First-principles data

BaIn₂P₂ (P6₃/mmc), at 600 kelvin; r²SCAN+rVV10; frequency below which heat is carried in 100 nm grains (50%) 61 cm-1; frequency below which heat is carried in 100 nm grains (90%) 112 cm-1
MgO (Fm-3m), Mg-site Al complexed with the O vacancy; HSE06; net spin moment (charge +3) 0 μB; net spin moment (charge +2) 1 μB; net spin moment (charge +1) 0 μB
antiferroelectric KCN; HSE06 (remark: in the model cell's axes, which needn't be the real crystal's); elastic constant C11 26.4 GPa; elastic constant C12 4.4 GPa; elastic constant C13 17.3 GPa; elastic constant C33 37.7 GPa; elastic constant C44 2.2 GPa; elastic constant C66 4.9 GPa
ordered LiTa₀.₁₂₅Nb₀.₈₇₅O₃ (R3), O vacancy, Wyckoff 9b, (x, y, z) = (0.02, 0.67, 0.22); DD-RSH-CAM (remark: further charges may be stable); emission width at 300 K (hole capture at charge +1) 0.78 eV
MnNbO₄ (Pm); r²SCAN+U shifted to the HSE06 gap; refractive index at long wavelengths 2.23; electronic permittivity 4.99; refractive index at 589 nm 2.31; birefringence at long wavelengths 0.310; birefringence at 589 nm 0.340; Abbe number 21
Cd₂PAt (I-42d); PBEsol (remark: doubtful); static permittivity 14
Rb₂AgNbS₄ (Fddd), S-site N, growth conditions giving the lowest defect formation energy; r²SCAN+rVV10 with HSE06 band edges (remark: further charges may be stable); formation energy with Fermi level at valence band top (charge 0) 3.33 eV; formation energy with Fermi level at valence band top (charge -1) 4.64 eV
Pd7InAs2 (I4/mmm); r2SCAN; resistivity times mean free path along worst axis 17.7 ×10⁻¹⁶ Ω m²
C₁₆H₁₁BrO (Pc); r²SCAN+rVV10; calculated band gap 2.1 eV
MgAgZnGa₂ (Cmcm); r2SCAN; states at the Fermi level per eV per atom of its element (Ag 4d) 0.055; states at the Fermi level per eV per atom of its element (Zn 3d) 0.009; states at the Fermi level per eV per atom of its element (Ga 4s) 0.089; states at the Fermi level per eV per atom of its element (Ga 4p) 0.33
La2Au3Si3 (Pmmn); r2SCAN; states at the Fermi level per eV per atom of its element (La 5d) 0.72; states at the Fermi level per eV per atom of its element (La 4f) 0.074; states at the Fermi level per eV per atom of its element (Au 5d) 0.086; states at the Fermi level per eV per atom of its element (Si 3p) 0.25
K3Ag3As2 (R-3m); HSE06+SOC; undoped conductivity over relaxation time (a, 900 K) 0.00056 ×10¹⁸ per Ω m s; undoped conductivity over relaxation time (c, 900 K) 0.00014 ×10¹⁸ per Ω m s
Cs₂PtTeO₆ (P-3m1); r2SCAN; electron density of states mass 9.8 m_e; effective density of conduction states at 300 K 7.7e+20 per cm³; distance to the next conduction band 0.00 eV; hole mass 8.7 m_e; hole density of states mass 16 m_e; effective density of valence states at 300 K 1.7e+21 per cm³
SrPt₂Zn₂ (I4/mmm); r2SCAN; reflectance (450 nm) 53 %; reflectance (550 nm) 50 %; reflectance (633 nm) 49 %; reflectance (650 nm) 48 %
V5WRh2 (Amm2); r2SCAN; calculated band gap with spin-orbit coupling 0.00 eV
Ta₄Mo (R-3m); EAM (force field); shear modulus (Hill average) 77.65 GPa; Young's modulus (Hill average) 206.6 GPa; elastic constant C11 314.6 GPa; elastic constant C12 153.6 GPa; elastic constant C13 140.0 GPa; elastic constant C33 330.8 GPa
Rb₂LiPO₄ (Cmc2₁), p-type carriers; r²SCAN+SOC (remark: The holes are so heavy that they may hop rather than move in bands, which the calculation assumes); Seebeck coefficient at 900 K (doping 1e+18 per cm³) 846 μV/K; Seebeck coefficient at 900 K (doping 1e+19 per cm³) 648 μV/K; Seebeck coefficient at 900 K (doping 1e+20 per cm³) 450 μV/K; Seebeck coefficient at 900 K (doping 1e+21 per cm³) 251 μV/K
Rb₂Co₃AcF₁₂ (R-3); r²SCAN+U; field gradient Vzz (Rb) -0.05 ×10²¹ V/m²; field gradient's asymmetry (Rb) 0.00; quadrupole coupling size (Rb) 0.149 MHz; highest NQR line (Rb) 0.075 MHz; field gradient Vzz (Co) 9.76 ×10²¹ V/m²; field gradient's asymmetry (Co) 0.57
VW(131) slab (Cmmm); PBEsol; surface energy 3.2 J/m2
La₈As₃P₄ (C2/m); r²SCAN+rVV10; nearest neighbours (La–P) 2.95 Å; nearest neighbours (La–As) 3.03 Å
Y4PdSn3 (Pmm2); r2SCAN; permittivity at 633 nm (ε1) 0.33; permittivity at 633 nm (ε2) 13
SbTeI (C2/m), conduction electrons; r²SCAN+SOC (remark: The undoped crystal's own electrons and holes change the coefficient by 10 μV/K or more up to 10¹⁸ per cm³ at 900 K, and the second set's often at heavier doping and lower temperature too. Those values hang on the gap, and on giving electrons and holes the same relaxation time. r2SCAN usually makes a gap too narrow. HSE06 gives these bands a gap of 1.04 eV); Seebeck coefficient at 600 K (doping 1e+18 per cm³) -495 μV/K; Seebeck coefficient at 600 K (doping 1e+19 per cm³) -300 μV/K; Seebeck coefficient at 600 K (doping 1e+20 per cm³) -130 μV/K; Seebeck coefficient at 600 K (doping 1e+21 per cm³) -45 μV/K
YCr₂SiC (Cmcm); r2SCAN; field gradient Vzz (Si) 1.56 ×10²¹ V/m²; field gradient's asymmetry (Si) 0.24; field gradient Vzz (C) -3.27 ×10²¹ V/m²; field gradient's asymmetry (C) 0.36
Ag₂CdSiSe₂S₂ (C2), Si-site Al, growth conditions giving the lowest defect formation energy; r²SCAN with HSE06 band edges; formation energy with Fermi level at valence band top (charge 0) 0.99 eV; formation energy with Fermi level at valence band top (charge -1) 1.14 eV